DFT results

ZnHg$_2$Cd$_2$Te$_5$ [R3m, #160] | r2SCAN meta-GGA | unit cell volume (hexagonal axes): 1020 Å³ | number of atoms in the cell: 30
C$_9$H$_{10}$HoN$_3$O$_9$ [P$\bar{1}$, #2] | r²SCAN+rVV10 | unit cell volume: 621.4 Å³ | number of formula units Z: 2
InNiFe$_6$H$_2$ [Fm$\bar{3}$m, #225] | r2SCAN meta-GGA | unit cell volume (40 atoms): 421.6 Å³ | volume per atom: 10.54 Å³
Hg$_5$S$_4$Se [R3m, #160] | Stillinger-Weber (force field) | unit cell volume (hexagonal axes): 770.6 Å³ | number of atoms in the cell: 30
CuAuPd$_6$ [P4/mmm, #123] | SOGGA | unit cell volume (Z = 1): 114.3 Å³
AuCa$_4$Sb$_3$ [P6$_3$/mmc, #194] | r2SCAN meta-GGA | unit cell volume: 500.3 Å³ | number of atoms in the cell: 16
La2Ir5Si4 [Fmmm] | r2SCAN meta-GGA | unit cell volume: 785.8 Å³ | number of atoms in the cell: 44
KLiLaTe4 [P4/nmm] | r²SCAN+rVV10 | unit cell volume: 434.8 Å³ | number of formula units Z: 2
Ru$_2$CeMgP$_2$ [P$\bar{3}$m1, #164] | DFT (PBEsol) | unit cell volume: 96.22 Å³ | number of atoms in the cell: 6
ZrSiS [P4/nmm] | r2SCAN meta-GGA | unit cell volume (6 atoms): 102.7 Å³
Al2GaAs3 [R3] | DFT (PBEsol) | unit cell volume (hexagonal axes): 820.2 Å³ | number of atoms in the cell: 36
Co$_4$WNb [F$\bar{4}$3m, #216] | r2SCAN meta-GGA | unit cell volume: 303.5 Å³ | number of formula units Z: 4
C (carbon) [Ia$\bar{3}$, #206] | rev-vdW-DF2 | unit cell volume: 90.33 Å³ | number of atoms in the cell: 16 | volume per atom: 5.646 Å³
BaSrWMoO8 [I-4] | PET-OMat-S (machine-learned potential) | unit cell volume: 394.4 Å³ | number of formula units Z: 2
Zr$_2$ScSb [I$\bar{4}$, #82] | r2SCAN meta-GGA | unit cell volume (Z = 8): 746.2 Å³
Cu2GaTeS2 [Cc] | r2SCAN meta-GGA | unit cell volume (Z = 4): 496.1 Å³
rock-salt ytterbium arsenide | BLYP | unit cell volume (8 atoms): 208.0 Å³
In$_5$P$_2$As$_2$Sb [R3m, #160] | SCAN+rVV10 | unit cell volume (hexagonal axes): 842.6 Å³ | number of atoms in the cell: 30
PdCo$_4$Hf$_5$ [P4/mmm, #123] | r2SCAN meta-GGA | unit cell volume (10 atoms): 163.8 Å³
ScNiRuZn [F-43m] | r2SCAN meta-GGA | unit cell volume: 225.8 Å³ | number of formula units Z: 4
GaAgSc$_2$ [P4/mmm, #123] | PET-OMAD-S (machine-learned potential) | unit cell volume (4 atoms): 75.37 Å³ | volume per atom: 18.84 Å³
LaBiO4 [P21] | r2SCAN meta-GGA | unit cell volume: 361.4 Å³ | number of formula units Z: 4 | volume per atom: 15.06 Å³
ilmenite FeTiO$_3$ [R$\bar{3}$, #148] | SevenNet-0 (machine-learned potential) | unit cell volume (hexagonal axes, 30 atoms): 327.4 Å³
RhIr$_2$Ta$_3$Zr$_6$ [Cmmm, #65] | DFT (PBEsol) | unit cell volume (24 atoms): 442.4 Å³ | volume per atom: 18.43 Å³
ZrOTe [P4/nmm, #129] | r²SCAN+rVV10 | unit cell volume: 119.5 Å³ | number of atoms in the cell: 6 | volume per atom: 19.91 Å³
CaV$_2$O$_6$ (calcium metavanadate) [C2/m, #12] | HSE06 hybrid DFT | unit cell volume (Z = 2): 272.3 Å³ | volume per atom: 15.13 Å³
Yb3InN2 [P63/mmc] | PET-OMat-S (machine-learned potential) (remark: doubtful: it relaxed to a cell whose proportions differ from the given one's by over 8%) | unit cell volume (12 atoms): 212.6 Å³ | volume per atom: 17.71 Å³
high-temperature barium metasilicate | r2SCAN meta-GGA | unit cell volume (20 atoms): 321.6 Å³ | volume per atom: 16.08 Å³
AgLi$_4$Cl$_5$ [R$\bar{3}$m, #166] | DFT (PBEsol) | unit cell volume (hexagonal axes, Z = 3): 514.1 Å³ | volume per atom: 17.14 Å³
LaAlO$_3$ (LAO) [Imma, #74] | optB88-vdW | unit cell volume: 223.9 Å³ | number of formula units Z: 4 | volume per atom: 11.19 Å³
MnGaGeO5 [Pnnm] | r²SCAN+U | unit cell volume (Z = 4): 406.7 Å³
ilmenite LN | SCAN | unit cell volume (hexagonal axes, Z = 6): 337.6 Å³